Calculated properties

[r2SCAN meta-GGA] Zr₄AuC₂ (space group Cmcm, No. 63): d_NN(Zr–C) = 2.30 angstrom, d_NN(Zr–Au) = 2.74 angstrom
[r²SCAN+rVV10] C₁₄H₉IN₂ (space group P1̄, No. 2): d_NN(C–H) = 1.08 angstrom, d_NN(C–N) = 1.16 angstrom, shortest C–C distance = 1.38 angstrom, d_NN(C–I) = 2.10 angstrom
[r²SCAN+rVV10] Rb2PdBr3Cl (space group Amm2): d_NN(Pd–Cl) = 2.34 angstrom, d_NN(Pd–Br) = 2.44 angstrom, d_NN(Rb–Cl) = 3.31 angstrom
[r2SCAN meta-GGA] RbLiP₂O₆ (space group Fdd2, No. 43): d_NN(P–O) = 1.48 angstrom, d_NN(Li–O) = 1.88 angstrom, d_NN(Rb–O) = 2.82 angstrom